Calculated properties

B2 CoGa, under an applied pressure of 3 GPa / DFT (PBEsol) / average linear CTE at 300 K: 10.81 ppm/K / Grüneisen coefficient at a temperature of 300 K: 2.037 / constant-pressure heat capacity (Cp) at 300 K: 47.70 J/(mol K) / entropy at 298.15 K: 56.78 J/(mol K)
Ce2N2Se (space group P-3m1) / r2SCAN meta-GGA / S_vib at 50 K: 11.0 J/(mol K) / S_vib at 100 K: 41.0 J/(mol K) / S_vib at 200 K: 95.5 J/(mol K) / S_vib at 298 K: 136.5 J/(mol K) / S_vib at 600 K: 217.0 J/(mol K) / S_vib at 1000 K: 279.5 J/(mol K)
MnP-type platinum monogermanide (PtGe) / r2SCAN meta-GGA / constant-pressure heat capacity at 300 K: 49.4 J/(mol K) / specific heat capacity at 300 K: 0.184 J g⁻¹ K⁻¹ / electronic specific heat Cel: 0.4 J/(mol K)
As3 Ge1 Si2 (space group C2/m) / r²SCAN+rVV10 / heat capacity at 50 K and constant volume: 34.8 J/(mol K) / heat capacity at 100 K and constant volume: 74.4 J/(mol K) / heat capacity at 200 K and constant volume: 116.4 J/(mol K) / heat capacity at 298 K and constant volume: 132.0 J/(mol K) / heat capacity at 600 K and constant volume: 144.6 J/(mol K) / heat capacity at 1000 K and constant volume: 147.6 J/(mol K)